When p-type carriers in SrAgScSe₃ (P2₁/m, No. 11) is calculated with r²SCAN + spin-orbit coupling (remark: The undoped crystal's own electrons and holes change the coefficient by 10 μV/K or more up to 10¹⁸ per cm³ at 900 K, and the second set's often at heavier doping and lower temperature too. Those values hang on the gap, and on giving electrons and holes the same relaxation time. r2SCAN usually makes a gap too narrow. HSE06 gives these bands a gap of 1.40 eV), the maximum power factor per unit relaxation time (PF/τ) at 300 K is 5.3 ×10¹⁰ W/(m K² s), the maximum power factor per unit relaxation time (PF/τ) at 600 K is 12 ×10¹⁰ W/(m K² s) and the maximum power factor per unit relaxation time (PF/τ) at 900 K is 18 ×10¹⁰ W/(m K² s). We ran r²SCAN on NdTaO4 (C2/c) (at 600 K) and found that its lattice thermal conductivity (kL) is 2.5 W/mK, its lattice contribution to thermal conductivity in the isotopically pure limit is 2.5 W/mK, its κ_lat (grain size 100 nm) is 2.1 W/mK, its lattice thermal diffusivity is 0.85 mm²/s, its CV per unit volume is 2.89 MJ/(m³ K) and its heat-capacity-weighted relative anharmonic linewidth (% of phonon frequency) is 5.4. When Zr on Pm's site in Cs3Pr2PmS6 (C2/m) is calculated with DD-RSH-CAM (remark: further charges may be stable; 4f levels left out), the (0/+) defect level above the top of the valence band is 3.31 eV and the (0/+) defect level below the bottom of the conduction band is 0.40 eV. When UPdGa₅ (P4/mmm, No. 123) is calculated with r²SCAN, the EFG Vzz (Pd) is -4.79 ×10²¹ V/m², the asymmetry parameter of the electric field gradient at Pd is 0.00, the absolute value of the nuclear quadrupole coupling constant of palladium is 76.4 MHz and the max. NQR freq. (Pd) is 22.9 MHz. When Ag5Mg3F12 (P-62m) is calculated with r²SCAN, the modulus of rigidity is 22.2 GPa, the Young's modulus is 60.8 GPa, the Poisson coefficient is 0.37, the calculated density is 5.46 g/cm3 and the hydrostatic bulk modulus is 77.7 GPa. When the gallium nitride–amorphous Al₀.₉Be₀.₁O₁.₂₄N₀.₁₄ interface is calculated with r²SCAN with hybrid band edges (remark: a learned potential made the glass; this method failed a lab check: barrier for electrons), the band offset CBM(Al₀.₉Be₀.₁O₁.₂₄N₀.₁₄) − CBM(GaN) is 2.206 eV. When AgZnGaS₃ (C222, No. 21) is calculated with HSE06, the calculated minimum direct energy gap is 2.08 eV. We ran r²SCAN+U on Mg₂FeO₃ (Cm, No. 8) and found that its electron effective mass for density of states calculations is 0.75 m_0, its effective density of states for electrons at T = 300 K is 1.6e+19 cm⁻³, its energy separation to the next conduction band of the same spin is 0.00 eV, its mh* is 16 m_0, its mdh* is 14 m_0 and its VB effective density of states at 300 K is 1.4e+21 cm⁻³. We ran r²SCAN on Au₄InGaAl₂S₈ (Amm2, No. 38) and found that its calculated direct gap Eg,dir is 0.857 eV. When orthorhombic germanium selenide (100) on an orthorhombic barium metasilicate (001) substrate is calculated with r²SCAN+rVV10 with HSE06 band edges, the band offset VBM(GeSe) − VBM(BaSiO₃) is 2.96 eV and the band offset CBM(GeSe) − CBM(BaSiO₃) is -2.16 eV. We ran r²SCAN on the Nb₂RhAl₃(0001) surface (P6₃/mmc, No. 194) (a half-occupied layer of Al termination above Nb) and found that its isotropic surface stress f (tensile positive) is 2.6 N/m. When HfZrO4 (Cmmm) (temperature: 300, grain: 20, mass of: Hf, mass: 118.7) is calculated with Boltzmann equation in r²SCAN, with Hf's mass set to 118.7, the mean LTC at 300 K and 20 nm grain size from BTE calculations with the r2SCAN meta-GGA after changing one element's atomic mass is 7.84 W/mK. We ran HSE06 on the Si-F pair (Si_Ga–Fᵢ) in InGaZnO₄ (indium gallium zinc oxide) (P2/m, No. 10) (ordered alloy) (remark: Si_Ga–F_i(0) can rearrange into a lower defect; Si_Ga–F_i can rearrange into a lower defect; shallow levels aren't counted) and found that its most negative stable charge state is 0 e. When SrMg₃Al (P2₁/m, No. 11) is calculated with r²SCAN, the maximum ρλ over the transport axes is 28.3 ×10⁻¹⁶ Ω m². When LiAg₃PbTiO₆ (C2, No. 5) is calculated with r²SCAN, the calculated density is 6.98 g/cm3, the energy above the lowest-energy combination of other phases is 32 meV per atom and the cohesive energy of the solid is 4.32 eV per atom. When the PmB₄(221) surface (P4/mbm, No. 127) is calculated with RPBE, the adsorption energy of atomic nitrogen at the GGA-RPBE level is -1.10 eV.